Calculated properties

When TaV2Ga in P4/mmm is calculated with PET-OMAD-S (machine-learned potential), the lowest ω_opt(Γ) (< 0 if imaginary) is 154.4 cm⁻¹.

When monoclinic Tl3Pr2PmS6 in C2/m is calculated with r2SCAN+rVV10 (remark: 4f levels left out), the energy above the hull (EAH) is 0.0 meV per atom, the crystal density is 6.13 g cm⁻³ and the formation energy E_f calculated with spin–orbit coupling (SOC) is -1.640 eV per atom.